First-principles data

| Crystal | Symmetry | Case | Theory | Remark | Result |
|---|---|---|---|---|---|
| 78.5HfO2–10.5Y2O3–11SiO2 glass (mol%) | - | - | r2SCAN+rVV10 | a learned potential made the glass | Cahill minimum lattice thermal conductivity at 300 K 0.92 W/m·K; high-temperature limit of the Cahill-Pohl minimum thermal conductivity 1.0 W/m·K; longitudinal elastic wave speed 4.76 km s⁻¹; shear wave velocity 2.56 km s⁻¹ |
| NaCl-type ThN | - | - | r2SCAN meta-GGA | - | real permittivity ε′ at 633 nm -6.4; imaginary part of the relative permittivity at 633 nm 4.9 |
| tetragonal MgLiBN2 | I-4m2 | neutral missing Mg atom, 45-atom simulation cell | r2SCAN meta-GGA | - | mean radial displacement of the defect's first coordination shell (positive outward) 0.193 Å; largest displacement magnitude among host-lattice atoms 0.224 Å |
| RbPtOsO6 | Imma | - | r2SCAN meta-GGA | - | Js 0.045 T; spin polarization P at the Fermi energy -18 % |
| cubic In2Y6N | Fm-3m | - | r2SCAN meta-GGA | - | relative change in magnetic moment per unit volumetric strain, (dM/M)/(dV/V) 10.4; modulus of hydrostatic compression 61.7 GPa |
| tetragonal Bi3AlIn2 | I-4m2 | - | Boltzmann equation in r2SCAN+rVV10 | without scattering by electrons; metallic, and in good metals electrons carry most of the heat; the lattice part leaves out scattering by electrons, so may be too high | max-to-min anisotropy ratio of the phonon thermal conductivity at 300 K from r²SCAN BTE calculations 1.55; 300 K lattice thermal conductivity (LTC) in the lowest-κ direction from r2SCAN Boltzmann transport calculations 2.98 W/m·K; orientation-averaged phonon thermal conductivity at 300 K from r²SCAN Boltzmann transport calculations 4.06 W/m·K |
| trigonal Al7ZnAg8O16 | P-3m1 | - | r2SCANh | - | highest magnetic moment on any atom 0.09 μB; Js 0.03 T |
| orthorhombic Al2Ba3As4 | Pnma | - | r2SCAN+rVV10 | - | elastic constant C44 23.6 GPa; elastic constant C55 29.8 GPa; elastic constant C66 21.9 GPa |
| monoclinic SrCu2Te2O6Cl2 | P21 | - | r2SCAN+U | - | mean atoms-in-molecules (AIM) basin volume for Sr 17.6 Å³; mean atoms-in-molecules (AIM) basin volume for Cu 10.8 Å³; mean atoms-in-molecules (AIM) basin volume for Te 18.2 Å³; mean atoms-in-molecules (AIM) basin volume for Cl 28.0 Å³; mean atoms-in-molecules (AIM) basin volume for O 14.2 Å³ |
| monoclinic Sn3Ba2O8 | C2/m | K dopant on a Ba site | HSE06 hybrid DFT | further charges may be stable | (+1/−1) charge transition level above the VBM 0.77 eV; (+1/−1) charge transition level below the CBM 3.10 eV |
| orthorhombic HgPb2S3 | Immm | - | DFT (PBEsol) | - | mean atomic volume 24 Å³/atom |
| tetragonal MoCaLi2F8 | I-4 | - | HSE06 hybrid DFT | - | calculated bandgap energy 3.6 eV |
| orthorhombic Co4Ru3Ni | C222 | - | DFT (PBEsol) | - | ΔEf 0.1 eV per atom |
| Rb4KCd3F12 | Im-3m | - | r2SCAN meta-GGA | - | calculated bandgap energy 0.0 eV |
| trigonal Co3Fe2Si | P-3m1 | - | TM | - | net magnetic moment μ 1.7 μ_B/atom |
| film of cubic ZnS(110) on BaWO4(001) | - | - | r2SCAN+rVV10 | - | ideal work of separation (W_sep) 0.425 J m⁻²; shortest distance across the interface 2.00 Å; interfacial dipole 1.25 eV |